Calculated properties

## Mg4P6N12Te (space group I-43m), at 600 K
DFT (r2SCAN) results
isotopically pure lattice thermal conductivity: 11 W/(m K)
isochoric heat capacity: 2.69 MJ/(m³ K)
heat capacity weighted anharmonic linewidth percent of frequency: 1.4
cubic forces at classical thermal displacements percent of harmonic: 16

## LaCu7O12 (space group Im-3), at 300 K
DFT (r2SCAN) results
isotopically pure lattice thermal conductivity: 19 W/(m K)
isochoric heat capacity: 3.27 MJ/(m³ K)
heat capacity weighted anharmonic linewidth percent of frequency: 0.88
cubic forces at classical thermal displacements percent of harmonic: 14